At the SCAN+rVV10 level, orthorhombic magnesium orthotitanate [Pbam] shows an energy relative to the Fd-3m structure of 57.15 meV/atom.